First-principles data

[HSE06] molybdenite (molybdenum disulfide) (P6₃/mmc, hexagonal), complex of a substitutional Nb impurity at the Mo site and a substitutional C impurity at the S site (Nb(Mo)–C(S)): net spin moment (charge -1) = 0 μB, net spin moment (charge -2) = 1 μB
[r²SCAN+rVV10] Rb₃Tm₂BiS₆ (C2/m, monoclinic): hole mass (along a) = 0.95 m_e, hole mass (along b) = 1.1 m_e, hole mass (normal to the ab plane) = 13 m_e
[HSE06 with spin–orbit coupling] GaGeAsS (P3m1, trigonal): undoped conductivity over relaxation time (900 K) = 0.00093 ×10¹⁸ per Ω m s
[r²SCAN+rVV10] FrZnI3 (Cmc21), at 300 K: frequency below which heat is carried in 100 nm grains (50%) = 20 cm-1, frequency below which heat is carried in 100 nm grains (90%) = 73 cm-1